DFT results

Q: What does PBE0 give for Na on Ca's site next to interstitial H in CaF2 (space group Fm-3m)?
A: The pairing energy (positive means attraction) for Na(Ca)^{0} + H(i)^{1+} → (Na(Ca)-H(i))^{1+} is 0.63 eV, the pairing energy (positive means attraction) for Na(Ca)^{1-} + H(i)^{1+} → (Na(Ca)-H(i))^{0} is 1.08 eV and the pairing energy (positive means attraction) for Na(Ca)^{1-} + H(i)^{1-} → (Na(Ca)-H(i))^{2-} is -0.34 eV.

Task: estimate the r2SCAN meta-GGA result for AlNbZr (space group #8) (spin-restricted).
Answer: density 6.22 g/cm3, atomization energy per atom 5.60 eV atom⁻¹ and Fermi-level density of states 0.711 per eV per atom

Q: What does r²SCAN with HSE06 band edges give for Yb on Mg's site in orthorhombic MgSiN2 (space group Pna21)?
A: The zero-phonon transition energy for electron capture by the q = +1 defect is 2.93 eV, the E_rel (e⁻ capture at q = +1) is 0.54 eV, the ⟨ħω⟩ (e⁻ capture, initial q = +1) is 88 meV, the lower-bound estimate of the Huang–Rhys parameter S for electron trapping in charge state +1 is 6.1, the classical barrier for nonradiative electron capture in the +1 charge state is 2.65 eV and the luminescence band maximum for radiative capture of an electron by the defect with charge +1 is 2.39 eV.

Task: estimate the HSE06 hybrid DFT result for C4H16ClN8NpO6 (space group #15).
Answer: calculated min. direct gap 4.24 eV

Task: estimate the HSE06 hybrid DFT result for NiSrO3 (space group #186).
Answer: calculated E_g 3.1 eV

Q: What does r²SCAN+rVV10 give for CuAu(101) on lanthanum aluminate (11−20) (rhombohedral perovskite type) (remark: this method failed a lab check: a work of adhesion's change between two substrates)?
A: The interface separation energy is 0.89 J m-2, the work of adhesion (capped at twice the metal surface energy) is 0.89 J m-2 and the contact angle is 112 deg.

Q: What does DFT (PBEsol) give for ZnMgSe2 (space group #160)?
A: The reciprocal of the direction-averaged inverse hole effective mass is 0.336 m_e.

Task: estimate the RPA@r²SCAN result for TiYB4 (space group #47) (superlattice with a 1 + 1 repeat).
Answer: E_form -0.8 eV atom⁻¹